## PbTe (cubic, Fm-3m, 8 atoms per cell)
Experimental results
unit cell volume: 267.5 Å³